DFT results

1. hexagonal BaVS3 [P63/mmc]: vdW-DF-cx total magnetic moment per formula unit 0.72 μB
2. Bi2MnGeTe5 [#156]: LDA (VWN) (remark: another spin order may be lower) magnetic moment per formula unit 5.00 μB
3. Na3CeZr2Te6 [#12]: r²SCAN+rVV10 net magnetic moment 2.9 μB per formula unit
4. K4PtIn2 [#164]: r²SCAN+rVV10 magnetic moment 0.00 μB per formula unit